Simulation summary

Crystal & Symmetry & Functional & Remark & Result \\
\hline
C6Te2F12 & P21/c & r²SCAN+rVV10 & - & C 2p electron count per atom (filled states) 1.8; band center ε_2p − E$_{VBM}$ of occupied C states -7.44 eV; Te 5s electron count per atom (filled states) 1.8; band center ε_5s − E$_{VBM}$ of occupied Te states -9.98 eV; Te 5p electron count per atom (filled states) 3.6; band center ε_5p − E$_{VBM}$ of occupied Te states -1.72 eV \\
2D heterostructure ZrS$_3$/SnS$_2$ & - & r²SCAN+rVV10 with HSE06 band edges & this method failed a lab check: barrier for holes & valence band discontinuity ΔE$_v$ (positive if higher in SnS$_2$) -0.730 eV \\
CsLaP4O12 & P21 & DFT-r2SCAN & - & Pugh's ratio B/G 1.85; v$_l$ 4.89 km/s; shear-wave speed c$_s$ 2.74 km/s; Debye-averaged speed of sound 3.05 km/s; Debye temp. 357 K; minimal lattice thermal conductivity (k$_{min}$) 0.89 W m-1 K-1 \\
Zr$_2$GeO$_6$ & Pbcn & DFT-r2SCAN & - & calculated minimum vertical gap between the valence and conduction bands 4.55 eV \\